DFT-r2SCAN run on F6K2Pt (space group P-3m1) finished: Froehlich coupling parameter of the electron polaron = 11.9, average longitudinal optical (LO) phonon energy = 29 meV
r2SCAN+rVV10 run on CaSc2Se4 (space group P2/m) finished: C44 = 32.4 GPa, C55 = 37.8 GPa, C66 = 39.7 GPa, C15 = -14.7 GPa, C25 = 9.0 GPa, C35 = -2.5 GPa
DFT-r2SCAN run on Al2HfZr9 (space group P4/mmm) finished: EFG tensor eigenvalue V_zz for Hf = -9.24 ×10²¹ V/m², EFG asymmetry parameter η at the Hf site = 0.00, magnitude of C_Q(Hf) = 753 MHz, Hf NQR frequency ν_NQR (highest line) = 161 MHz, EFG tensor eigenvalue V_zz for Al = 0.35 ×10²¹ V/m², EFG asymmetry parameter η at the Al site = 0.00
r2SCAN+rVV10 run on film of dimolybdenum nitride (001) on NbIr3(100) finished: work of separation (WoS) = 4.60 J m-2, shortest nearest-neighbour distance across the interface = 2.20 Å, ΔΦ (film relative to the substrate) = -1.34 eV
r2SCAN+rVV10 run on Cl5SbTl2 (space group C2) finished: cell volume per atom = 34.5 Å³ per atom
PET-MAD-S 1.6 (machine-learned potential) run on NaCd2GaSe4 (space group I-42m) finished: cell volume per atom = 27.8 Å³ per atom
DFT-r2SCAN run on W (space group Pm-3n), at 600 K finished: phonon frequency at which cumulative κ_lat reaches 50% of the total = 110 cm⁻¹, phonon frequency at which cumulative κ_lat reaches 90% of the total = 173 cm⁻¹
r2SCAN+U run on H2O12PuS3 (space group P-1) finished: mean atoms-in-molecules (AIM) charge on Pu = 2.81 e, mean atoms-in-molecules (AIM) charge on H = 0.67 e, mean atoms-in-molecules (AIM) charge on S = 4.12 e, mean atoms-in-molecules (AIM) charge on O = -1.38 e
DFT (LDA) run on MnSb2 (space group I4/mcm) finished: net magnetic moment μ = 0.98 μB per atom
DFT-r2SCAN run on Ho3ScO6 (space group R-3) finished: cell volume per atom = 13.8 Å³ per atom
r2SCAN+SOC run on BaGeO8V2 (space group P-3) finished: r2SCAN-calculated gap including spin-orbit effects = 3.62 eV
DFT-r2SCAN run on half-Heusler ScNiSb (space group F-43m) (remark: without LO-TO splitting) finished: highest optical phonon frequency at Γ = 244 cm⁻¹
SevenNet-0 (machine-learned potential) run on Cu2GaTi (space group F-43m) finished: VRH shear modulus G = 6.87 GPa, isotropic Young's modulus in the Voigt–Reuss–Hill (VRH) scheme = 20.26 GPa, C11 = 134.8 GPa, C12 = 132.1 GPa, C44 = 16.99 GPa, ν (Hill average) = 0.475
DFT-r2SCAN run on TiNb3Ir4 (space group P4/mmm) finished: electronic density of states N(E_F) with SO coupling = 0.67 per eV per atom, E_coh (SOC) = 6.84 eV per atom
r2SCAN+rVV10 run on C4CsF9O3S (space group P21) finished: electron band mass = 3.50 mₑ
DFT-r2SCAN run on Zr2Pd9Zn (space group P4/mmm) finished: bulk elastic modulus = 176 GPa
DFT-r2SCAN run on Ca3NF3 (space group Pm-3m) finished: Froehlich coupling parameter of the electron polaron = 2.34, conduction-band polaron binding energy = 155 meV, electron polaron effective mass = 0.80 mₑ, dimensionless Fröhlich hole–phonon coupling constant = 2.99, E_bind of the hole polaron = 199 meV, polaron-renormalized hole effective mass = 1.6 mₑ
DFT-r2SCAN run on Al6Cu3Fe (space group P3m1) finished: electron occupation of the 3d subshell per iron atom = 7.2, centroid of the occupied Fe 3d PDOS (E_F = 0) = -1.63 eV, electron occupation of the 3d subshell per copper atom = 9.7, centroid of the occupied Cu 3d PDOS (E_F = 0) = -4.37 eV, electron occupation of the 3p subshell per aluminum atom = 2.3, centroid of the occupied Al 3p PDOS (E_F = 0) = -3.95 eV
AMSET without the carriers' screening of phonons (r2SCAN's bands fitted to HSE06's, with spin-orbit coupling) run on vysotskite (PdS), temperature: 600, bands: hse06, carriers: electrons, doping: 19 finished: ratio of POP to total scattering rate for electrons in the pristine crystal at T = 600 K = 86 %, electron POP scattering rate at 600 K (undoped crystal) = 9.4 per ps, electrical conductivity at an electron concentration of 10¹⁹ cm⁻³ and 600 K (AMSET) = 358 S/cm, Seebeck coefficient calculated with AMSET at 600 K and an electron concentration of 10¹⁹ cm⁻³ = -317 μV K⁻¹
DFT-PBEsol run on As2BaCuSr (space group Cmc21) finished: softest optical mode frequency at q = 0 (negative if unstable) = 52.58 cm⁻¹
DFT-r2SCAN run on F5Rb2Sb (space group Cmcm) finished: conduction-band effective mass along c = 0.83 mₑ, m_e*[100] = 1.2 mₑ, m_e* along b = 1.6 mₑ
DFT-r2SCAN run on Ca7Ag2Au2 (space group Imm2) finished: DOS at E_F = 0.67 per eV per atom
r2SCAN+SOC run on Cu2MgSnTe4 (space group I-4), holes (remark: The undoped crystal's own electrons and holes change the coefficient by 10 μV/K or more up to 10¹⁹ per cm³ at 300 K, up to 10²⁰ at 600 K and up to 10²⁰ at 900 K, and the second set's often at heavier doping and lower temperature too. Those values, of which some even have their sign reversed, hang on the gap, and on giving electrons and holes the same relaxation time. r2SCAN usually makes a gap too narrow. HSE06 gives these bands a gap of 0.54 eV) finished: Seebeck coefficient S at room temperature and doping concentration 1e+18 cm⁻³ = -22 μV K⁻¹, Seebeck coefficient S at room temperature and doping concentration 1e+19 cm⁻³ = 212 μV K⁻¹, Seebeck coefficient S at room temperature and doping concentration 1e+20 cm⁻³ = 102 μV K⁻¹, Seebeck coefficient S at room temperature and doping concentration 1e+21 cm⁻³ = 37 μV K⁻¹
DFT (LDA) run on As2H3Li3 (space group Pm) finished: direction-averaged optical dielectric constant = 5.010, orientationally averaged refractive index in the long-wavelength limit = 2.238